Calculated properties

PtIr3GeSi3 (Pm) was studied in PET-OMat-S (machine-learned potential), where its unit cell volume (Z = 1) equals 120.9 Å³. Within HSEsol, AuCuZn (P3m1) is found to have a unit cell volume (3 atoms) of 42.21 Å³ and a volume per atom of 14.07 Å³. Within PBEsol+D3(BJ), Cd3ZnTe4 (P-43m) is found to have a unit cell volume of 250.9 Å³ and a number of atoms in the cell of 8. RuC2 (Pmmn) was studied in TM (remark: doubtful: it relaxed to a cell whose proportions differ from the given one's by over 8%), where its unit cell volume equals 53.38 Å³, its number of atoms in the cell equals 6 and its volume per atom equals 8.896 Å³. Within PBE, Ca2BiNbO6 (P4/mmm) is found to have a unit cell volume of 152.4 Å³, a number of atoms in the cell of 10 and a volume per atom of 15.24 Å³. Within r2SCAN, HfVGaN (P-3m1) is found to have a unit cell volume of 110.0 Å³ and a number of atoms in the cell of 8. Within r2SCAN, La3Mg3PdGe2 (P-62m) is found to have a unit cell volume (9 atoms) of 221.8 Å³ and a volume per atom of 24.64 Å³. Within BEEF-vdW, CsRbF2 (P4/mmm) is found to have a unit cell volume of 110.1 Å³ and a number of formula units Z of 1.